Simulation summary

According to r2SCAN+rVV10, P4/nmm TaMoN(001) on P63/mmc BN(0001) has a smallest cross-interface atomic separation of 3.07 Å and an interface dipole (ID) of 0.545 eV.
At the r2SCAN+rVV10 level, tetragonal MgF2(110) covered by orthorhombic TiSi(001) shows a smallest cross-interface atomic separation of 2.05 Å and an interface dipole (ID) of -0.15 eV.